* Ti3TeO8 (P1), electrons: HSE06 + spin-orbit coupling thermopower at 300 K for a doping level of 1e+18 cm⁻³ -723 uV/K, thermopower at 300 K for a doping level of 1e+19 cm⁻³ -525 uV/K, thermopower at 300 K for a doping level of 1e+20 cm⁻³ -328 uV/K, thermopower at 300 K for a doping level of 1e+21 cm⁻³ -139 uV/K
* tetragonal YAgSb2 (#129): the bands' velocities (r2SCAN, with PBEsol's spin-orbit correction) Drude plasma frequency from r2SCAN, SOC-corrected where applicable 4.00 eV